{"compound": "ordered ZnSe0.5Te0.5", "space_group": "R3m", "method": "AM05", "cell volume V (hexagonal axes, 12 atoms) [Å³]": 313.4}
{"compound": "coesite (silicon(IV) oxide)", "method": "r2SCAN", "cell volume (48 atoms) [Å³]": 549.9, "volume per atom [Å³]": 11.46}
{"compound": "2H-tantalum disulphide", "method": "r2SCAN+D4", "cell volume [Å³]": 118.8, "number of formula units Z": 2}
{"compound": "cobalt palladium silicide CoPdSi2", "space_group": "P21", "method": "PBE", "conventional cell volume (Z = 2) [Å³]": 100.8}
{"compound": "radium strontium molybdenum oxide Ra2SrMoO6", "space_group": "Fm-3m", "method": "r2SCAN", "unit cell volume [Å³]": 653.6, "number of atoms in the cell": 40}
{"compound": "lead indium telluride PbIn4Te7", "space_group": "Pmn21", "method": "r2SCAN", "volume of the unit cell [Å³]": 946.6, "number of formula units Z": 2, "volume per atom [Å³]": 39.44}
{"compound": "mercury zinc telluride HgZnTe2", "space_group": "Cm", "method": "r2SCAN", "unit-cell volume [Å³]": 508.7, "number of formula units Z": 4}
{"compound": "aluminum orthophosphate", "space_group": "I-4", "method": "LDA", "conventional cell volume (Z = 2) [Å³]": 173.0, "volume per atom [Å³]": 14.42}
{"compound": "MoWSi2C4", "space_group": "P3m1", "method": "PBEsol", "cell volume V [Å³]": 90.99, "number of formula units Z": 1}
{"compound": "CdSnBr6", "space_group": "R-3", "method": "optB88-vdW", "unit-cell volume (hexagonal axes, Z = 3) [Å³]": 716.0, "volume per atom [Å³]": 29.83}
{"compound": "lithium copper fluoride Li4CuF5", "space_group": "R-3m", "method": "PBE", "unit-cell volume (hexagonal axes) [Å³]": 268.7, "number of formula units Z": 3}
{"compound": "Sc-Pd-In compound ScPdIn", "space_group": "P-62m", "method": "r2SCAN", "cell volume V [Å³]": 174.2, "number of atoms in the cell": 9, "volume per atom [Å³]": 19.36}
{"compound": "scandium germanide Sc3Ge7", "space_group": "Cmmm", "method": "PBEsol", "cell volume [Å³]": 351.8, "number of atoms in the cell": 20}
{"compound": "CdHg4SSeTe3", "space_group": "Cm", "method": "r2SCAN+D3(BJ)-ATM", "unit cell volume (20 atoms) [Å³]": 631.4}
{"compound": "AuGaAlSb3", "space_group": "Imm2", "method": "PW91", "volume of the conventional unit cell (Z = 2) [Å³]": 367.2, "volume per atom [Å³]": 30.60}
{"compound": "titanium tin oxide Ti2SnO6", "space_group": "C2", "method": "PBEsol", "unit cell volume [Å³]": 338.1, "number of formula units Z": 2}